{"formula": "LiTlF4", "sg": "I41/a", "case": "(112) surface", "xc": "r2SCAN+rVV10", "VBM depth below vacuum (semi-local functional) [eV]": 9.59, "surface electron affinity at the semilocal level [eV]": 6.13}